Computed values

LaAu2Sn (P63/mmc)
functional: DFT (r2SCAN)
remark: metallic, and in good metals electrons carry most of the heat
ratio of bulk modulus to shear modulus: 3.41
longitudinal wave speed c_L: 3.25 km/s
transverse speed of sound: 1.49 km/s
average sound velocity: 1.68 km/s
θ_D: 173 K
minimum lattice thermal conductivity κ_min: 0.41 W/m-K

RuTeSe (P21/c)
functional: DFT (r2SCAN)
ratio of bulk modulus to shear modulus: 1.56
longitudinal wave speed c_L: 5.33 km/s
transverse speed of sound: 3.13 km/s
average sound velocity: 3.47 km/s
θ_D: 377 K
minimum lattice thermal conductivity κ_min: 0.86 W/m-K

Cu₅In₂S₇ (#5)
functional: DFT (r2SCAN)
remark: metallic, and in good metals electrons carry most of the heat
ratio of bulk modulus to shear modulus: 3.36
longitudinal wave speed c_L: 4.89 km/s
transverse speed of sound: 2.25 km/s
average sound velocity: 2.54 km/s
θ_D: 281 K
minimum lattice thermal conductivity κ_min: 0.72 W/m-K

La₂MgPd₃Ge₄ (#115)
functional: DFT (r2SCAN)
remark: metallic, and in good metals electrons carry most of the heat
ratio of bulk modulus to shear modulus: 2.40
longitudinal wave speed c_L: 4.57 km/s
transverse speed of sound: 2.37 km/s
average sound velocity: 2.65 km/s
θ_D: 290 K
minimum lattice thermal conductivity κ_min: 0.70 W/m-K

NiPd₃ (#123)
functional: DFT (r2SCAN)
remark: metallic, and in good metals electrons carry most of the heat
ratio of bulk modulus to shear modulus: 2.68
longitudinal wave speed c_L: 4.99 km/s
transverse speed of sound: 2.49 km/s
average sound velocity: 2.79 km/s
θ_D: 346 K
minimum lattice thermal conductivity κ_min: 0.96 W/m-K

Y₃Pt₃Al₈ (#12)
functional: DFT (r2SCAN)
remark: metallic, and in good metals electrons carry most of the heat
ratio of bulk modulus to shear modulus: 1.98
longitudinal wave speed c_L: 5.26 km/s
transverse speed of sound: 2.89 km/s
average sound velocity: 3.22 km/s
θ_D: 364 K
minimum lattice thermal conductivity κ_min: 0.89 W/m-K

La₂MgCu₄Si₃ (#115)
functional: DFT (r2SCAN)
remark: metallic, and in good metals electrons carry most of the heat
ratio of bulk modulus to shear modulus: 1.73
longitudinal wave speed c_L: 5.37 km/s
transverse speed of sound: 3.07 km/s
average sound velocity: 3.41 km/s
θ_D: 389 K
minimum lattice thermal conductivity κ_min: 0.94 W/m-K

La₂Ir₂In (#15)
functional: DFT (r2SCAN)
remark: metallic, and in good metals electrons carry most of the heat
ratio of bulk modulus to shear modulus: 4.46
longitudinal wave speed c_L: 3.35 km/s
transverse speed of sound: 1.39 km/s
average sound velocity: 1.57 km/s
θ_D: 163 K
minimum lattice thermal conductivity κ_min: 0.41 W/m-K